First-principles data

Calculations on wurtzite beryllium oxide with DFT (PBE) yield a volume of the conventional unit cell (4 atoms) of 28.11 Å³ and a volume per atom of 7.027 Å³.
Calculations on ordered In$_{0.8}$Al$_{0.2}$P$_{0.2}$As$_{0.8}$ (Imm2) with HSE06 hybrid DFT yield a volume of the conventional unit cell of 534.2 Å³ and a number of atoms in the cell of 20.
Calculations on MgInSnP (magnesium indium tin phosphide) (P4mm) with BLYP yield a unit cell volume (4 atoms) of 115.6 Å³.
Calculations on ZrTaSi$_2$ (zirconium tantalum silicide) (Pmn2$_1$) with PET-MAD-S 1.6 (machine-learned potential) yield a cell volume V (8 atoms) of 129.5 Å³ and a volume per atom of 16.19 Å³.
Calculations on Pt$_2$MnAl intermetallic (P4/mmm) with r2SCAN meta-GGA yield a unit cell volume of 58.00 Å³ and a number of formula units Z of 1.
With r2SCAN meta-GGA, we obtain for Ca$_7$Zr$_3$Sb$_2$O$_{18}$ (P3) a unit cell volume of 394.5 Å³ and a number of formula units Z of 1.
With r2SCAN+D3(BJ), we obtain for ordered WS$_{1.5}$Te$_{0.25}$Se$_{0.25}$ (Pm) a conventional cell volume of 230.2 Å³, a number of atoms in the cell of 12 and a volume per atom of 19.18 Å³.
With DFT-LDA, we obtain for BaK2S2 (P-3m1) a volume of the conventional unit cell (5 atoms) of 151.9 Å³.
Calculations on CaAuRuSi$_2$ (calcium gold ruthenium silicide) (I$\bar{4}$m2) with MACE-MPA-0 (machine-learned potential) yield a cell volume V of 177.8 Å³, a number of formula units Z of 2 and a volume per atom of 17.78 Å³.
Calculations on CoB$_2$O$_4$ (cobalt metaborate) (C2/c) with r2SCAN meta-GGA yield a unit cell volume (28 atoms) of 219.2 Å³.
Calculations on rock-salt thallium(I) iodide with r2SCAN meta-GGA yield a cell volume V of 350.7 Å³ and a number of formula units Z of 4.
Calculations on PbHfO$_3$ (lead hafnate) (I4/m) with r2SCAN+rVV10 yield a cell volume V of 661.8 Å³ and a number of formula units Z of 8.
With rev-vdW-DF2, we obtain for In$_4$AlN$_4$Sb (R3m) a volume of the conventional unit cell (hexagonal axes) of 545.0 Å³ and a number of atoms in the cell of 30.
With MACE-MPA-0 (machine-learned potential), we obtain for AlIn$_3$SbP$_3$ (R3m) a volume of the unit cell (hexagonal axes) of 649.9 Å³ and a number of formula units Z of 3.
With r2SCAN meta-GGA, we obtain for HfCoIn intermetallic (Cmcm) a volume of the unit cell of 219.2 Å³ and a number of atoms in the cell of 12.
With TPSS, we obtain for rock-salt ScN (Fm-3m) a volume of the unit cell of 91.88 Å³ and a number of atoms in the cell of 8.
With r2SCAN meta-GGA, we obtain for Zn2N (R-3m) a unit cell volume (hexagonal axes, 18 atoms) of 256.7 Å³ and a volume per atom of 14.26 Å³.
With PBE+D4, we obtain for BiSbTe$_3$ (P2/m) a cell volume V of 330.2 Å³, a number of atoms in the cell of 10 and a volume per atom of 33.02 Å³.
Calculations on SrInSi (strontium indium silicide) (P6$_3$/mmc) with r2SCAN meta-GGA yield a conventional cell volume (12 atoms) of 331.0 Å³.
Calculations on TiGeO$_4$ (I$\bar{4}$m2) with r2SCAN meta-GGA yield a unit-cell volume (Z = 2) of 132.7 Å³.
Calculations on Rh7Cd (Fm-3m) with DFT (PBEsol) yield a cell volume V of 449.4 Å³ and a number of atoms in the cell of 32.
With r2SCAN meta-GGA, we obtain for Mg$_3$BeSe$_4$ (magnesium beryllium selenide) (P$\bar{4}$3m) a unit-cell volume of 189.8 Å³, a number of formula units Z of 1 and a volume per atom of 23.73 Å³.
Calculations on Ca$_2$V$_3$O$_8$ (calcium vanadium oxide) (C2/m) with PBE+U yield a conventional cell volume of 325.5 Å³ and a number of formula units Z of 2.
With RPBE, we obtain for Y$_2$Fe$_{14}$B (yttrium iron boride) (P4$_2$/mnm) a volume of the conventional unit cell of 935.7 Å³ and a number of formula units Z of 4.
Calculations on NiInGe (nickel indium germanide) (F$\bar{4}$3m) with PET-OMat-S (machine-learned potential) yield a conventional cell volume of 214.3 Å³ and a number of atoms in the cell of 12.
Calculations on Hf$_5$TiN$_5$ (hafnium titanium nitride) (C2/m) with r2SCAN meta-GGA yield a volume of the conventional unit cell (Z = 2) of 269.5 Å³ and a volume per atom of 12.25 Å³.
Calculations on CaMg5Bi3 (P2/m) with r2SCAN meta-GGA yield a unit-cell volume of 2049 Å³ and a number of atoms in the cell of 72.
Calculations on SrZrO$_3$ (SZO) (Cmcm) with r2SCAN meta-GGA yield a volume of the conventional unit cell (Z = 8) of 558.6 Å³.
Calculations on Ti2NbAlC2 (P3m1) with DFT (PBE) yield a cell volume (12 atoms) of 156.5 Å³.
With r2SCAN meta-GGA, we obtain for BaIrPtGa$_2$ intermetallic (P4/nmm) a volume of the conventional unit cell (Z = 2) of 205.4 Å³.
With PET-OMat-S (machine-learned potential), we obtain for Pt$_3$Pd$_3$Si$_2$Ge (P$\bar{6}$) a conventional cell volume of 135.5 Å³ and a number of formula units Z of 1.
With HSE06 hybrid DFT, we obtain for chalcopyrite cadmium germanium arsenide a volume of the unit cell (Z = 4) of 405.0 Å³.